First-principles data

monoclinic Ag₃InMg₂ (space group C2/c)
functional: r2SCAN
formation energy relative to the convex hull: 62 meV atom⁻¹
energy of cohesion: 2.52 eV atom⁻¹
DOS at the Fermi level: 0.23 per eV per atom
unenhanced Sommerfeld coefficient γ: 3.24 mJ/(mol K²)
density ρ: 7.20 g/cc